DFT results

r²SCAN+U+rVV10 run on MnTiF6·6H2O [R-3] finished: EFG Vzz (Mn) = -0.35 ×10²¹ V/m², Mn quadrupolar asymmetry parameter ηQ = 0.00, absolute value of the nuclear quadrupole coupling constant of manganese = 2.77 MHz, highest zero-field quadrupole resonance frequency of the Mn nuclei = 0.832 MHz, EFG Vzz (Ti) = 0.32 ×10²¹ V/m², Ti quadrupolar asymmetry parameter ηQ = 0.00
r2SCAN run on La3AuC [C2/m] finished: EFG Vzz (C) = -0.66 ×10²¹ V/m²
r2SCAN run on Mg3Pd [Cmcm] finished: EFG Vzz (Pd) = -4.56 ×10²¹ V/m², Pd quadrupolar asymmetry parameter ηQ = 0.06, absolute value of the nuclear quadrupole coupling constant of palladium = 72.8 MHz, highest zero-field quadrupole resonance frequency of the Pd nuclei = 21.8 MHz
r2SCAN run on Y3Sc [Cmcm] finished: EFG Vzz (Sc) = -0.10 ×10²¹ V/m², Sc quadrupolar asymmetry parameter ηQ = 0.33, absolute value of the nuclear quadrupole coupling constant of scandium = 0.521 MHz, highest zero-field quadrupole resonance frequency of the Sc nuclei = 0.110 MHz
r2SCAN run on Na2Pd3S4 [Fddd] finished: EFG Vzz (Na) = 0.33 ×10²¹ V/m², Na quadrupolar asymmetry parameter ηQ = 0.97, absolute value of the nuclear quadrupole coupling constant of sodium = 0.823 MHz, highest zero-field quadrupole resonance frequency of the Na nuclei = 0.472 MHz, EFG Vzz (S) = -2.54 ×10²¹ V/m², S quadrupolar asymmetry parameter ηQ = 0.64
r2SCAN run on Na2CrSb2S6 [C2/m] finished: EFG Vzz (Na) = -0.40 ×10²¹ V/m², Na quadrupolar asymmetry parameter ηQ = 0.53, absolute value of the nuclear quadrupole coupling constant of sodium = 1.01 MHz, highest zero-field quadrupole resonance frequency of the Na nuclei = 0.531 MHz, EFG Vzz (Cr) = -2.14 ×10²¹ V/m², Cr quadrupolar asymmetry parameter ηQ = 0.36
r2SCAN run on RbTl2BiF6 [P21/c] finished: EFG Vzz (Rb) = -4.74 ×10²¹ V/m², Rb quadrupolar asymmetry parameter ηQ = 0.15, absolute value of the nuclear quadrupole coupling constant of rubidium = 15.3 MHz, highest zero-field quadrupole resonance frequency of the Rb nuclei = 7.68 MHz, EFG Vzz (Tl) = -2.44 ×10²¹ V/m², Tl quadrupolar asymmetry parameter ηQ = 0.46
r2SCAN run on La6FeGe2 [P-62m] finished: EFG Vzz (Fe) = -5.43 ×10²¹ V/m², Fe quadrupolar asymmetry parameter ηQ = 0.15, EFG Vzz (Ge) = 0.20 ×10²¹ V/m², Ge quadrupolar asymmetry parameter ηQ = 0.91, absolute value of the nuclear quadrupole coupling constant of germanium = 0.943 MHz, highest zero-field quadrupole resonance frequency of the Ge nuclei = 0.146 MHz
r²SCAN+U run on FrCoO2 [Cmcm] finished: EFG Vzz (Fr) = 17.2 ×10²¹ V/m², Fr quadrupolar asymmetry parameter ηQ = 0.22, EFG Vzz (Co) = 17.4 ×10²¹ V/m², Co quadrupolar asymmetry parameter ηQ = 0.15, absolute value of the nuclear quadrupole coupling constant of cobalt = 176 MHz, highest zero-field quadrupole resonance frequency of the Co nuclei = 37.7 MHz
r2SCAN run on Nb10Ge6S [P-31m] finished: EFG Vzz (Ge) = 8.37 ×10²¹ V/m², Ge quadrupolar asymmetry parameter ηQ = 0.58, absolute value of the nuclear quadrupole coupling constant of germanium = 39.7 MHz, highest zero-field quadrupole resonance frequency of the Ge nuclei = 6.43 MHz, EFG Vzz (S) = -0.20 ×10²¹ V/m², S quadrupolar asymmetry parameter ηQ = 0.00
r2SCAN run on FePd4Au3 [P4/mmm] finished: EFG Vzz (Fe) = 0.66 ×10²¹ V/m², Fe quadrupolar asymmetry parameter ηQ = 0.00
r2SCAN run on Y2AlGe2 [Immm] finished: EFG Vzz (Ge) = 11.4 ×10²¹ V/m², Ge quadrupolar asymmetry parameter ηQ = 0.69, absolute value of the nuclear quadrupole coupling constant of germanium = 54.0 MHz, highest zero-field quadrupole resonance frequency of the Ge nuclei = 8.64 MHz
r2SCAN run on Ca2TaN3 [Cmce] finished: EFG Vzz (Ta) = -27.6 ×10²¹ V/m², Ta quadrupolar asymmetry parameter ηQ = 0.74, absolute value of the nuclear quadrupole coupling constant of tantalum = 2113 MHz, highest zero-field quadrupole resonance frequency of the Ta nuclei = 426 MHz
r²SCAN+rVV10 run on KMgIrCl6 [P-31c] finished: EFG Vzz (K) = -1.52 ×10²¹ V/m², K quadrupolar asymmetry parameter ηQ = 0.00, absolute value of the nuclear quadrupole coupling constant of potassium = 2.21 MHz, highest zero-field quadrupole resonance frequency of the K nuclei = 1.10 MHz, EFG Vzz (Mg) = 0.34 ×10²¹ V/m², Mg quadrupolar asymmetry parameter ηQ = 0.00
r2SCAN run on TiNb5Rh6 [Immm] finished: EFG Vzz (Ti) = -1.70 ×10²¹ V/m², Ti quadrupolar asymmetry parameter ηQ = 0.48, absolute value of the nuclear quadrupole coupling constant of titanium = 10.2 MHz, highest zero-field quadrupole resonance frequency of the Ti nuclei = 2.13 MHz
r2SCAN run on La2Pd4AuP3 [P-4m2] finished: EFG Vzz (La) = 1.09 ×10²¹ V/m², absolute value of the nuclear quadrupole coupling constant of lanthanum = 5.44 MHz, highest zero-field quadrupole resonance frequency of the La nuclei = 1.15 MHz
r2SCAN run on Ba3V2N4 [Imma] finished: EFG Vzz (V) = -4.90 ×10²¹ V/m², V quadrupolar asymmetry parameter ηQ = 0.85, absolute value of the nuclear quadrupole coupling constant of vanadium = 6.17 MHz, highest zero-field quadrupole resonance frequency of the V nuclei = 1.22 MHz
r²SCAN+rVV10 run on YMgInSe3 [Cmcm] finished: EFG Vzz (In) = 2.17 ×10²¹ V/m², In quadrupolar asymmetry parameter ηQ = 0.02, absolute value of the nuclear quadrupole coupling constant of indium = 40.5 MHz, highest zero-field quadrupole resonance frequency of the In nuclei = 6.74 MHz
r2SCAN run on TaPd14Cu [P4/mmm] finished: EFG Vzz (Ta) = -5.07 ×10²¹ V/m², Ta quadrupolar asymmetry parameter ηQ = 0.00, absolute value of the nuclear quadrupole coupling constant of tantalum = 388 MHz, highest zero-field quadrupole resonance frequency of the Ta nuclei = 83.2 MHz, EFG Vzz (Cu) = 1.10 ×10²¹ V/m², Cu quadrupolar asymmetry parameter ηQ = 0.00
r²SCAN+rVV10 run on BaMgSe2 [Pnma] finished: EFG Vzz (Ba) = 4.44 ×10²¹ V/m², Ba quadrupolar asymmetry parameter ηQ = 0.65, absolute value of the nuclear quadrupole coupling constant of barium = 25.3 MHz, highest zero-field quadrupole resonance frequency of the Ba nuclei = 13.5 MHz, EFG Vzz (Mg) = 0.90 ×10²¹ V/m², Mg quadrupolar asymmetry parameter ηQ = 0.73
r2SCAN run on CrNi9Cu2 [P4/mmm] finished: EFG Vzz (Cr) = 1.69 ×10²¹ V/m², Cr quadrupolar asymmetry parameter ηQ = 0.00, absolute value of the nuclear quadrupole coupling constant of chromium = 6.15 MHz, highest zero-field quadrupole resonance frequency of the Cr nuclei = 3.07 MHz, EFG Vzz (Cu) = 0.24 ×10²¹ V/m², Cu quadrupolar asymmetry parameter ηQ = 0.00
r2SCAN run on ScCo2P2 [P4/nmm] finished: EFG Vzz (Sc) = 0.29 ×10²¹ V/m², Sc quadrupolar asymmetry parameter ηQ = 0.00, absolute value of the nuclear quadrupole coupling constant of scandium = 1.53 MHz, highest zero-field quadrupole resonance frequency of the Sc nuclei = 0.327 MHz
r2SCAN run on Gd2YMg3AuGa2 [Amm2] finished: EFG Vzz (Gd) = -8.92 ×10²¹ V/m², Gd quadrupolar asymmetry parameter ηQ = 0.83, absolute value of the nuclear quadrupole coupling constant of gadolinium = 274 MHz, highest zero-field quadrupole resonance frequency of the Gd nuclei = 152 MHz, EFG Vzz (Y) = -4.67 ×10²¹ V/m², Y quadrupolar asymmetry parameter ηQ = 0.56
r2SCAN run on Pd12Sn3Sb [P4/mmm] finished: EFG Vzz (Sb) = 1.80 ×10²¹ V/m², Sb quadrupolar asymmetry parameter ηQ = 0.00, absolute value of the nuclear quadrupole coupling constant of antimony = 23.6 MHz, highest zero-field quadrupole resonance frequency of the Sb nuclei = 7.08 MHz